{"formula": "La2AgSb", "sg": "P4/mmm, No. 123", "xc": "r²SCAN+rVV10", "energy above the ground-state hull [meV per atom]": 111, "cohesive energy [eV/atom]": 4.39, "electronic density of states at the Fermi level N(E_F) [per eV per atom]": 0.68, "unrenormalized Sommerfeld coefficient γ_0 [mJ/(mol K²)]": 6.36, "mass per unit volume [g cm⁻³]": 7.31, "E_form (SOC) [eV/atom]": -0.787}
{"formula": "MgFeRh2C", "sg": "P4/mmm", "xc": "r2SCAN meta-GGA", "energy above the ground-state hull [meV per atom]": 147, "cohesive energy [eV/atom]": 5.16, "electronic density of states at the Fermi level N(E_F) [per eV per atom]": 0.83, "unrenormalized Sommerfeld coefficient γ_0 [mJ/(mol K²)]": 9.80, "mass per unit volume [g cm⁻³]": 7.78}